- IrBiO$_4$ (P2$_1$/c, no. 14): r²SCAN minimum atomic pair distance r$_{min}$ 1.925 angstrom